Computed values

We ran r2SCAN on strontium platinum aluminum oxide (Sr2PtAlO6) (P-1, triclinic) and found that its mean Bader basin volume (Sr) is 15.0 Å³, its mean Bader basin volume (Pt) is 11.1 Å³, its mean Bader basin volume (Al) is 3.1 Å³ and its mean Bader basin volume (O) is 11.8 Å³.
When the La-Hf-Fe compound LaHfFe10 (Pmmm, orthorhombic) is calculated with r2SCAN, the states at the Fermi level per eV per atom of its element (La 5d) is 0.42, the states at the Fermi level per eV per atom of its element (La 4f) is 0.081, the states at the Fermi level per eV per atom of its element (Hf 5d) is 0.37 and the states at the Fermi level per eV per atom of its element (Fe 3d) is 0.52.
When positive charge carriers (holes) in bismuth sulfide (BiS2) (C2/m, monoclinic) is calculated with HSE06+SOC, the Seebeck coefficient at 600 K (doping 1e+18 per cm³) is 750 μV/K, the Seebeck coefficient at 600 K (doping 1e+19 per cm³) is 551 μV/K, the Seebeck coefficient at 600 K (doping 1e+20 per cm³) is 354 μV/K and the Seebeck coefficient at 600 K (doping 1e+21 per cm³) is 164 μV/K.
When the Ca-Zn-Al compound CaZn10Al2 (Fmmm, orthorhombic) is calculated with derived from VASP (r2SCAN) and from the RPA on formation and cohesion (on r2SCAN's orbitals), the disagreement between the RPA's formation energy and the functional's is 0.04 eV per atom.
When Ca3SiP4 (Pnma, orthorhombic) is calculated with r2SCAN, the elastic constant (C44) is 22.6 GPa, the elastic constant (C55) is 24.3 GPa and the elastic constant (C66) is 46.1 GPa.
We ran r2SCAN+rVV10 with HSE06 band edges on Sn_In in ZnInAsTe (R3m, rhombohedral) (in the growth that favours it most) and found that its formation energy with Fermi level in mid gap is 0.06 eV.
We ran r2SCAN on the BaAs2P(001) surface (C2/m, monoclinic) and found that its surface ionization energy is 2.01 eV.
When scandium rhodium oxide (Sc2RhO5) (C2/c, monoclinic) is calculated with r2SCAN, the calculated band gap is 0.00 eV.
When barium calcium gallium arsenide (Ba2CaGa2As4) (C2/m, monoclinic) is calculated with r2SCAN+rVV10, the rms displacement along one axis at 298 K (Ba) is 0.110 Å, the rms displacement along one axis at 298 K (Ca) is 0.103 Å, the rms displacement along one axis at 298 K (Ga) is 0.101 Å and the rms displacement along one axis at 298 K (As) is 0.098 Å.
We ran LDA on the Pd-In-Al compound Pd2InAl (P6_3/mmc, hexagonal) and found that its volume is 16.2 Å³/atom.
We ran r2SCAN on lanthanum cobalt zirconium nitride (LaCoZr2N4) (Cmcm, orthorhombic) and found that its formation energy is -1.50 eV/atom.
When lithium bismuth iodide (Li3BiI6) (C2, monoclinic) is calculated with r2SCAN+SOC, the valence spin splitting is 16 meV and the conduction spin splitting is 28 meV.
When interstitial Na in ZnInGaO4 (R3m) (in the growth that favours it most) is calculated with r2SCAN with HSE06 band edges, the formation energy with Fermi level in mid gap is 0.46 eV.
We ran r2SCAN on a (111) slab of cobalt boride (Co2B) (Fddd, orthorhombic) (Co termination above 2 Co) and found that its outer atoms move out from slab middle (Co) is -0.23 Å.
We ran r2SCAN+SOC on Ti4InBi (Cmmm) and found that its magnetic anisotropy constant is 0.077 MJ/m³ and its magnetic anisotropy energy is 0.014 meV per magnetic atom.
When Y3SiN2 (P6_3/mmc, hexagonal) is calculated with LDA, the shear modulus is 88 GPa and the Young's modulus is 216 GPa.
We ran r2SCAN on the Ti-Au-Al compound TiAuAl (P6_3/mmc, hexagonal) and found that its shear modulus is 63 GPa and its Young's modulus is 164 GPa.
When GePo3O8 (Ia-3, cubic) is calculated with HSE06 (remark: without LO-TO splitting), the highest zone-center phonon frequency is 773 cm-1.
When Se_P (7-fold site) in scandium ruthenium phosphide (Sc2Ru12P7) (P-6, hexagonal) (1 in 14) is calculated with HSE06, the substitution energy is 1.69 eV.
When the rhombohedral Bi3Se4(0001)/trigonal HfSe2(0001) interface is calculated with r2SCAN+rVV10, the shortest distance across is 3.51 Å and the interface dipole is -0.370 eV.
When NiCu2Sn4 (C2/m) (-1% uniaxial strain along [001]) is calculated with PBEsol, the lowest optical phonon at the zone centre (negative if imaginary) is 74.24 cm⁻¹.
We ran r2SCAN on Bi2Ir2O7 pyrochlore and found that its field gradient's asymmetry (Bi) is 0.00.
We ran r2SCAN+rVV10 on barium palladium oxide (Ba8PdO2) (C2/m, monoclinic) (remark: metallic, and in good metals electrons carry most of the heat) and found that its bulk over shear modulus is 1.93, its longitudinal sound speed is 2.14 km/s, its transverse sound speed is 1.18 km/s, its mean sound speed is 1.32 km/s, its Debye temperature is 107 K and its minimum lattice thermal conductivity is 0.19 W/(m K).
When strontium iron ruthenium oxide (SrFeRuO6) (P312, trigonal) (at 300 K) is calculated with r2SCAN+U, the cubic forces at classical thermal displacements percent of harmonic is 16, the four phonon percent of heat carrying phonons scattering is 6 and the tunnelling percent of conductivity is 3.